Sn5C4O [R-3m] was studied in PBEsol, where its ΔEf equals 0.75 eV per atom.
AgCu3Mn4O12 [Im-3] was studied in r2SCAN+U, where its ΔEf equals -1.31 eV per atom.
Co4CP [Fddd] was studied in r2SCAN (remark: doubtful: it includes the strain energy of another functional's geometry), where its ΔEf equals -0.01 eV per atom.
LaAuO3 [Pbcm] was studied in r2SCAN, where its ΔEf equals -2.09 eV per atom.
Within LAK, In4AlGaP2Bi4 [C222] (remark: doubtful: it includes the strain energy of another functional's geometry) is found to have a ΔEf of -0.12 eV per atom.
CaAgAuIn [F-43m] was studied in r2SCAN, where its ΔEf equals -0.49 eV per atom.
Ba2Ti7O16 [R-3] was studied in r2SCAN, where its ΔEf equals -3.24 eV per atom.
LiBiO2 [Cc] was studied in optB86b-vdW, where its ΔEf equals -1.58 eV per atom.
Pb3Sn2Se4Te [R3m] was studied in r2SCAN, where its ΔEf equals -0.53 eV per atom.
Within r2SCAN+U+rVV10, CsNpVBr6 [P312] is found to have a ΔEf of -1.68 eV per atom.
Within r2SCAN, Mg6CuAu5 [Cmmm] is found to have a ΔEf of -0.52 eV per atom.
Ca2Rh3Li [R-3m] was studied in PBEsol, where its ΔEf equals -0.30 eV per atom.
Within r2SCAN, BeGeB2N4 [I-42m] is found to have a ΔEf of -0.86 eV per atom.
ZrTiSi [Pma2] (2 + 2 superlattice) was studied in AM05 (remark: doubtful: it includes the strain energy of another functional's geometry), where its ΔEf equals -0.67 eV per atom.
CsSc3O5 [Cmcm] was studied in r2SCAN, where its ΔEf equals -3.41 eV per atom.
Rb2SeS2 [Cmc2_1] was studied in r2SCAN+rVV10, where its ΔEf equals -0.98 eV per atom.
Zr4Ti2WBi [Amm2] was studied in HSE06, where its ΔEf equals 0.00 eV per atom.
GaAl3P3As [R3m] was studied in PBEsol, where its ΔEf equals -0.50 eV per atom.
Within r2SCAN, Ca4InGeN2 [Amm2] is found to have a ΔEf of -0.82 eV per atom.
Within r2SCAN+U, SrFe(SeO4)2 [P-1] is found to have a ΔEf of -1.48 eV per atom.
tetragonal ZrOS [P4/nmm] was studied in r2SCAN, where its ΔEf equals -2.77 eV per atom.
CaMnNH [P2_1/m] was studied in r2SCAN, where its ΔEf equals -0.71 eV per atom.
Within r2SCAN, Ca2La3Rh2 [C2/m] is found to have a ΔEf of -0.47 eV per atom.
Within r2SCAN, CaAlSiH [P3m1] is found to have a ΔEf of -0.47 eV per atom.